Ag6SnBi (space group P-6m2) / r2SCAN / Ag 4d electron count per atom (filled states): 9.8 / mean energy of the filled silver 4d states measured from the Fermi level: -4.99 eV / Sn 5s electron count per atom (filled states): 1.7 / mean energy of the filled tin 5s states measured from the Fermi level: -7.39 eV / Sn 5p electron count per atom (filled states): 3.2 / mean energy of the filled tin 5p states measured from the Fermi level: -3.12 eV
Co2TiSi2 (space group I4/mmm, no. 139) / HSE06 / calculated band gap: 0.0 eV
TiRhAs (space group F-43m, no. 216), electron transport / r2SCAN with spin–orbit coupling (remark: The undoped crystal's own electrons and holes change the coefficient by 10 μV/K or more up to 10¹⁸ per cm³ at 900 K, and the second set's often at heavier doping and lower temperature too. Those values hang on the gap, and on giving electrons and holes the same relaxation time. r2SCAN usually makes a gap too narrow. HSE06 gives these bands a gap of 1.59 eV) / peak τ-scaled power factor σS²/τ at 300 K: 13 ×10¹⁰ W/(m K² s) / peak τ-scaled power factor σS²/τ at 600 K: 46 ×10¹⁰ W/(m K² s) / peak τ-scaled power factor σS²/τ at 900 K: 78 ×10¹⁰ W/(m K² s)
Ta3Ir4Co (space group P4/mmm, no. 123) / PBEsol+DMFT / max. long-lived d moment (PM state): 1.255 μ_B / largest instantaneous d-shell magnetic moment: 1.813 μ_B / quasiparticle mass enhancement 1/Z: 1.753
PbCuNiF6 (space group P-31c, no. 163) / r2SCAN+U / hole mass parallel to the c-axis: 14 m_0
LiTa2Ru3 (space group P4/mmm, no. 123) / r2SCAN / unscreened Drude plasma energy: 4.81 eV / minimum Drude plasma frequency over polarization directions: 4.30 eV / lowest plasmon excitation energy: 12.26 eV / α_s (opaque sample): 44 % / daylight transmittance of a 10 nm film: 15 % / hyperbolic bandwidth: 0.00 eV
Li2CuIBr2 (space group Cmc21, no. 36) / r2SCAN+rVV10 / effective mass of electrons: 0.34 m_0
BaAu9In2 (space group R-3m) / r2SCAN / E_f: -0.3 eV atom⁻¹
YZrNi2P2 (space group P63/mmc, no. 194) / r2SCAN (remark: metallic, and in good metals electrons carry most of the heat) / K/G: 1.79 / v_l: 6.56 km s⁻¹ / speed of sound (transverse waves): 3.71 km s⁻¹ / mean acoustic wave velocity: 4.13 km s⁻¹ / Debye temperature: 490 K / minimum phonon thermal conductivity: 1.2 W m-1 K-1
Zr5NbC6 (space group C2/m, no. 12) / r2SCAN / Zr 4d projected DOS at the Fermi level (states/eV per Zr atom): 0.16 / Nb 4d projected DOS at the Fermi level (states/eV per Nb atom): 0.28 / C 2p projected DOS at the Fermi level (states/eV per C atom): 0.17
Zr4Ti3N7 (space group P-1, no. 2), V_Ti^{×} (site 2 of 2), 28-atom cell, chemical potentials of the pure elements / PET-OMAD-S (machine-learned potential) / formation energy: 3.7 eV
BaSnP (space group P4/nmm, no. 129) / r2SCAN+rVV10 / compression modulus: 40 GPa
Cu2MgSiSe2S2 (space group C2, no. 5) / r2SCAN / elastic constant C44: 39.3 GPa / elastic constant C55: 25.8 GPa / elastic constant C66: 40.0 GPa / elastic constant C15: -12.8 GPa / elastic constant C25: -1.5 GPa / elastic constant C35: 7.3 GPa
Rb4CeAc3O8 (space group R-3m, no. 166) / r2SCAN+U / Ce magnetic moment: 0.94 μ_B
GaAlAsBi (space group P3m1, no. 156) / PBEsol / elastic stiffness constant C44: 21.77 GPa / ν_H: 0.292 / longitudinal wave velocity of the polycrystalline aggregate: 3.836 km s⁻¹ / speed of sound (shear waves, polycrystal): 2.079 km s⁻¹ / elastic Debye temperature θ_D: 230.0 K
LaTiO3 (space group C2/m), (001) surface, 11.7 Å film / AM05 / VBM depth below vacuum: 1.5 eV
Na5SiAs3 (space group P21/c) / AMSET without the carriers' screening of phonons (r2SCAN's bands fitted to HSE06's, with spin-orbit coupling) / fraction of hole scattering due to polar phonons in the pure crystal at 600 K: 96 % / p-type power factor anisotropy at 600 K (AMSET, best-axis peak over worst-axis value at the same doping): 2.5 / maximum p-type power factor along the best axis at 600 K from AMSET: 3.8 μW/(cm K²) / p-type conductivity at p = 10¹⁹ cm⁻³ and 600 K (AMSET): 2 S/cm / μ_p from AMSET at 600 K and 10¹⁹ holes/cm³: 1 cm² V⁻¹ s⁻¹
Zr30Sn18Si5Sb (space group R-3m, no. 166) / r2SCAN / E_f: -0.8 eV atom⁻¹
K2Pr4O2Cl9 (space group P21/m) / r2SCAN+rVV10 / E_f: -2.8 eV atom⁻¹
Ca3Ga2Si3O12 (space group Ia-3d) / r2SCAN / E_hull: 0.0 meV per atom / cohesive energy: 6.00 eV atom⁻¹ / crystal density: 4.14 g cm⁻³
Fm-3m MgO(100) on I4/mmm Ca4As2O(001) / r2SCAN+rVV10 with HSE06 band edges / valence band offset of the film with respect to the substrate: -2.90 eV / conduction band offset of the film with respect to the substrate: 1.94 eV
Zr2Rh12Si7 (space group P-3, no. 147) / r2SCAN / ε_2^inter(0.5 eV): 66 / ε_2^inter(0.75 eV): 63 / ε_2^inter(1 eV): 49 / ε_2^inter(1.25 eV): 38 / ε_2^inter(1.5 eV): 34 / ε_2^inter(2 eV): 25
VCr3Al (space group Cm, no. 8) / r2SCAN with spin–orbit coupling / m_orb(V) for M ∥ b: -0.020 μ_B
nickel thiophosphate (space group C2/m, no. 12) / r2SCAN+rVV10 and PBEsol+U / strongest IR peak position: 569 cm⁻¹ / highest infrared intensity among the vibrational modes: 385 km/mol / infrared intensity sum: 1080 km/mol / highest LO frequency of the IR-active modes: 592 cm⁻¹
NpCl2F (space group Cm, no. 8) / r2SCAN+rVV10 / valence-band separation E_v1 − E_v2 within the VBM spin channel: 0.00 eV / energy spacing ΔE between the α- and β-spin valence-band tops: 2.48 eV
D024 TiPt3 (space group P63/mmc), +1.5% biaxial strain in the (10-10) plane, other dimensions held / r2SCAN / DOS within ~0.4 eV of E_F: 0.520 states/eV per atom / average of the two in-plane principal stresses (tension taken as positive): 8.207 GPa
La2NiCu3Sn4 (space group P-4m2, no. 115) / r2SCAN / electronic DOS at the Fermi energy: 0.46 per eV per atom
c-indium(III) oxide, Al_In–C_O complex / HSE06 (remark: the host may rearrange around C_O(+4)) / pair binding energy ((Al_In–C_O)^{••••} formed from Al_In^{×} + C_O^{••••}, energy released on pairing): 0.90 eV
B11 TiAg (space group P4/nmm), at 600 K / r2SCAN / median group velocity of heat-carrying phonons along the direction of highest thermal conductivity: 1.9 km s⁻¹ / median relaxation time of heat-carrying phonons along the highest-κ direction: 1.6 ps
Sc4MgHf2 (space group R-3m, no. 166) / r2SCAN / maximum spin moment within an atomic sphere: 0.47 μ_B
wolframite-type magnesium tungsten oxide, Sb_W, substitution level 1/4 / PBEsol / cell spin magnetic moment: 1 μ_B / largest local magnetic moment (spin contribution): 0.227 μ_B
Zr4CuO2 (130) (space group Cmcm, no. 63), terminated by Cu over Zr / r2SCAN / E_surf: 1.6 J/m²